r2SCAN+rVV10 with HSE06 band edges predicts that the L10 NbIr(100)/β-ZrMo2O8(001) contact (remark: this method failed a lab check: a barrier's change between two metals on one substrate) has a φBn of 0.35 eV and a φBp of 3.98 eV.
r2SCAN with HSE06 band edges predicts that the Pd/CdZnTe2(001) interface (remark: this method failed a lab check: a barrier's change between two contacts on one III–V crystal; this method failed a lab check: a barrier's change between two nitrides or other such compounds on Si or Ge) has a φBn of 0.73 eV and a φBp of 0.75 eV.
r2SCAN+rVV10 with HSE06 band edges predicts that the tetragonal NbPd3(001)/orthorhombic Na2S5(011) contact (remark: this method failed a lab check: a barrier's change between two metals on one substrate) has a φBn of 1.83 eV and a φBp of 0.95 eV.
r2SCAN with HSE06 band edges gives the NiGe/Si(110) interface a φBn of 0.57 eV and a φBp of 0.55 eV.